First-principles data

compound; space group; theory; remark; result
AuIrTe4; P2/m; r2SCAN+rVV10; -; total spin moment per formula unit 0.00 μB
ErZn2; Imma; r2SCAN meta-GGA; other calculations of this phase find no net moment; total magnetic moment 2.96 μB/formula unit
NaC3; P63/mmc; r2SCAN+rVV10; -; net moment per formula unit 0.00 μB
Sc4TiVCo6; C2/m; DFT (PBEsol); another spin order may be lower; net magnetic moment 2.01 μB per formula unit
MnFe2O4; I-42m; r2SCAN+U; the magnetic order is undecided; net moment 0.00 μB/formula unit
Li5Mn3P4; P-42m; r2SCAN meta-GGA; the magnetic order is undecided; net moment 4.00 μB/formula unit
Ta2MoO7; P21/c; r2SCAN+U+rVV10; the magnetic order is undecided; total spin moment 2.0 μB per formula unit
BiGaO3; Cm; r2SCAN meta-GGA; -; magnetic moment 0.00 μB per formula unit